Formula & Space group & Case & Theory & Frequency below which heat is carried (50%) [cm-1] & Frequency below which heat is carried (90%) [cm-1] \\
\hline
MnGaTaO$_6$ & P4$_2$nm, #102 & at 600 K & r2SCAN+U & 67 & 246 \\
platinum diphosphide & Pnnm, #58 & at 600 K & r²SCAN & 88 & 148 \\
ordered SrTe$_{0.25}$Se$_{0.75}$ & P2/c, #13 & at 600 K & r2SCAN+rVV10 & 51 & 94 \\
Co7O2(AsO6)(AsO4) & Imma & at 600 K & r2SCAN+U & 63 & 120 \\
FeTi$_4$(PO$_4$)$_6$ & P-1, #2 & at 600 K & r2SCAN+U & 74 & 394 \\
Sr$_3$YIrO$_6$ & R-3c, #167 & at 600 K & r²SCAN & 73 & 173 \\
marcasite-type ruthenium diphosphide & - & at 600 K & r²SCAN & 126 & 278 \\
HfRuIrAl & F-43m & at 300 K & r²SCAN & 78 & 153 \\
SrMn$_2$As$_2$ & I4/mmm, #139 & at 600 K & r²SCAN & 56 & 186 \\
Ba$_3$YScS$_6$ & R-3c, #167 & at 300 K & r2SCAN+rVV10 & 40 & 173 \\
MgFeSiO$_4$ olivine & - & at 300 K & r2SCAN+U & 76 & 210 \\
La$_5$GaSe$_8$ & I-4, #82 & at 300 K & r2SCAN+rVV10 & 38 & 143 \\
Ni$_2$FeAsO$_6$ & R3, #146 & at 300 K & r2SCAN+U & 84 & 181 \\
indium tellurate & Pnnm, #58 & at 300 K & r²SCAN & 59 & 125 \\
La$_2$GeS$_5$ & P2$_1$/c, #14 & at 600 K & r²SCAN & 36 & 86 \\
La$_2$ScInO$_6$ & P2$_1$/c, #14 & at 600 K & r²SCAN & 50 & 160 \\